DFT results

Na2LiCrF6 (space group Fm-3m)
functional: PBE+U
remark: other calculations of this phase find no net moment
magnetic moment per formula unit: 3.0 μB

WZn3As4 (space group Pmn21)
functional: r²SCAN+rVV10
net moment: 0.00 μB/formula unit

Cs₂Hg (space group P4₂/mnm)
functional: r2SCAN meta-GGA
net moment: 0.00 μB per formula unit

scheelite-type calcium molybdenum oxide
functional: r²SCAN+U
magnetic moment per formula unit: 0.00 μB

V3RuOs2Be2 (space group C2)
functional: r2SCAN meta-GGA
magnetic moment: 0.00 μB per formula unit

orthorhombic chromium orthovanadate (space group Cmcm)
functional: rSCAN
remark: other calculations of this phase find no net moment
magnetic moment: 3.0 μB per formula unit

Gd₃Co₂P₅ (space group I4/mmm)
functional: r2SCAN meta-GGA
remark: the magnetic order is undecided
magnetic moment per formula unit: 5.55 μB

Sc₂MgIn (space group Fm3̄m)
functional: r2SCAN meta-GGA
magnetic moment: 0.00 μB/formula unit

NaTcSi₂O₆ (space group C2/c)
functional: r2SCAN meta-GGA
remark: the magnetic order is undecided
total spin moment: 2.0 μB/formula unit

TiReS4 (space group P-6m2)
functional: vdW-DF
magnetic moment per formula unit: 0.11 μB

Zn3HfS5 (space group P-6m2)
functional: r²SCAN+rVV10
magnetic moment: 0.00 μB per formula unit

Ti3MnFe2C (space group Fd-3m)
functional: r2SCAN meta-GGA
net moment per formula unit: 4.05 μB

Ca2MnTaO6 (space group P21/c)
functional: r²SCAN+U
net magnetic moment: 0.00 μB/formula unit

AlZrSe3 (space group P21/c)
functional: r2SCAN meta-GGA
net moment: 0.00 μB/formula unit

MnRh₅Ni₂ (space group I4/mmm)
functional: v2-sregTM
remark: doubtful
magnetic moment per formula unit: 1.23 μB

MnNb35N18 (space group Cm)
functional: DFT (PBEsol)
total spin moment per formula unit: 0.00 μB